Computed values

With r²SCAN+rVV10, we obtain for BaIn₂O₄ (Pnma) a net magnetization of 0.00 Bohr magnetons per atom.
With DFT (r2SCAN), we obtain for LiCo₃O₄ (Pmn2₁) a net magnetization of 0.00 Bohr magnetons per atom.
Calculations on TlCdAsTe₃ (R3m) with DFT (r2SCAN) yield a net magnetization of 0.00 Bohr magnetons per atom.
Calculations on CaCoSi₂ (Cmcm) with DFT (r2SCAN) yield a net magnetization of 0.00 Bohr magnetons per atom.